DFT results

Hf₃NbFe₂ (#123)
functional: r2SCAN meta-GGA
ρλ along the worst axis: 55.8 ×10⁻¹⁶ Ω m²

HfNbAl₂ (#123)
functional: r2SCAN meta-GGA
ρλ along the worst axis: 11.3 ×10⁻¹⁶ Ω m²